First-principles data

HfTaAl6 (P4/mmm) | r2SCAN meta-GGA | volume of the conventional unit cell 130.5 Å³ | number of formula units Z 1
rhombohedral CdZnAsH (R-3m) | DFT (PBEsol) | unit cell volume (hexagonal axes) 388.3 Å³ | number of formula units Z 6 | volume per atom 16.18 Å³
hexagonal ZrC (P63mc) | DFT (PBEsol) | unit cell volume (Z = 16) 509.7 Å³
tetragonal Sr4PdCd3 (P4/mmm) | r2SCAN+rVV10 | cell volume V (8 atoms) 240.6 Å³ | volume per atom 30.08 Å³